Calculated properties

Fe<sub>2</sub>NiPd in C2/m by LDA (remark: another spin order may be lower) -> total magnetic moment per formula unit 6.23 μB
VPt<sub>3</sub>S<sub>4</sub>Se<sub>4</sub> in Pm by r2SCAN+D3(BJ) (remark: another spin order may be lower) -> net magnetic moment 1.00 μB per formula unit
TmCrO<sub>4</sub>Cl in C2/m by r2SCAN (remark: 4f moments left out) -> net magnetic moment 0.00 μB per formula unit
MnPt2Ga in Fm-3m by HSE06 (remark: another spin order may be lower) -> net moment 4.55 μB/formula unit
Fe<sub>2</sub>V<sub>2</sub>O<sub>7</sub> in C2/c by SOGGA (remark: other calculations of this phase find no net moment) -> total spin moment 8.00 μB per formula unit
Fe<sub>5</sub>AgF<sub>12</sub> in Cmmm by PBE+U (remark: another spin order may be lower) -> total magnetic moment 4.99 μB/formula unit
Sr<sub>2</sub>BC<sub>3</sub>O<sub>5</sub>N<sub>3</sub> in R3 by HSE06 -> total magnetic moment 0.00 μB per formula unit
TiPdCuAu in I-4m2 by PBEsol+SOC -> total magnetic moment 0.44 μB per formula unit
Pt<sub>7</sub>Al<sub>3</sub>O<sub>6</sub> in P3m1 by r2SCAN -> net magnetic moment 0.00 μB/formula unit
CaPdAl in Cmcm by r2SCAN -> total spin moment 0.00 μB per formula unit
CoRh<sub>3</sub>O<sub>6</sub> in C2/m by r2SCAN+U -> total magnetic moment 4.0 μB per formula unit
HgCr<sub>2</sub>O<sub>4</sub> in I4<sub>1</sub>/amd by HISS -> net magnetic moment 0.00 μB per formula unit